Compound  Symmetry  System  Functional  Result
orthorhombic CdP2O6  P2_12_12_1  -  r²SCAN+SOC  valence spin splitting 1 meV; conduction spin splitting 0.00 meV
tetragonal PI5  P4/nmm  P = 8 GPa  rev-vdW-DF2  calculated band gap 0.00 eV